Simulation summary

Co3GeSe5 (space group P2/m); DFT (r2SCAN); minimum Co–Se interatomic distance 2.31 angstrom; minimum Co–Ge interatomic distance 2.40 angstrom
BaDy2S4 (space group Pnma, no. 62); r2SCAN+rVV10; minimum Dy–S interatomic distance 2.69 angstrom; minimum Ba–S interatomic distance 3.18 angstrom
Pb4ZrSb3O13 (space group R3m); DFT (r2SCAN); minimum Sb–O interatomic distance 1.98 angstrom; minimum Zr–O interatomic distance 2.09 angstrom; minimum Pb–O interatomic distance 2.33 angstrom
K2NaIBr6 (space group P-1, no. 2); r2SCAN+rVV10; minimum I–Br interatomic distance 2.67 angstrom; minimum Na–Br interatomic distance 2.88 angstrom; minimum K–Br interatomic distance 3.32 angstrom
Ca2NiOsO6 (space group P21/c); r2SCAN+U; minimum Os–O interatomic distance 1.91 angstrom; minimum Ni–O interatomic distance 2.04 angstrom; minimum Ca–O interatomic distance 2.31 angstrom
CsCl-type LuHg (space group Pm-3m); DFT (r2SCAN); minimum Lu–Hg interatomic distance 3.13 angstrom
Ba4PbF10 (space group I4/mmm, no. 139); DFT (r2SCAN); minimum Pb–F interatomic distance 2.60 angstrom; minimum Ba–F interatomic distance 2.67 angstrom
Ca6RuTe2 (space group P-62m, no. 189); r2SCAN+rVV10; minimum Ca–Ru interatomic distance 2.95 angstrom; minimum Ca–Te interatomic distance 3.26 angstrom
Ra2AsCl (space group R-3m); r2SCAN+rVV10; minimum Ra–As interatomic distance 3.33 angstrom; minimum Ra–Cl interatomic distance 3.47 angstrom
K2Am2Ti3O10 (space group Fmm2); DFT (r2SCAN); minimum Ti–O interatomic distance 1.75 angstrom; minimum Am–O interatomic distance 2.49 angstrom; minimum K–O interatomic distance 2.75 angstrom
BaNiSn (space group C2/m); r2SCAN+rVV10; minimum Ni–Sn interatomic distance 2.58 angstrom; minimum Ba–Ni interatomic distance 3.08 angstrom
BiNiO3 (space group R3); r2SCAN+U; minimum Ni–O interatomic distance 2.03 angstrom; minimum Bi–O interatomic distance 2.13 angstrom
CaSc3S4 (space group Cmmm, no. 65); DFT (r2SCAN); minimum Sc–S interatomic distance 2.59 angstrom; minimum Ca–S interatomic distance 2.71 angstrom
Mg2InSn2 (space group P4/mbm, no. 127); DFT (r2SCAN); minimum Mg–Sn interatomic distance 3.01 angstrom; shortest In–In distance 3.19 angstrom
LaMnSbO6 (space group P312, no. 149); r2SCAN+U; minimum Mn–O interatomic distance 1.91 angstrom; minimum Sb–O interatomic distance 1.98 angstrom; minimum La–O interatomic distance 2.45 angstrom
MnRuGe4 (space group I4/mcm, no. 140); DFT (r2SCAN); shortest Ge–Ge distance 2.55 angstrom; minimum Mn–Ru interatomic distance 2.60 angstrom